DFT results

When an O vacancy in YBa<sub>2</sub>HO<sub>3</sub> (P4/nmm, No. 129) (site 2c at 0.25 0.25 0.92) is calculated with r2SCAN with HSE06 band edges (remark: further charges may be stable), the number of unpaired electrons (q = +2) is 0.00, the number of unpaired electrons (q = +1) is 1 and the number of unpaired electrons (q = 0) is 0.00.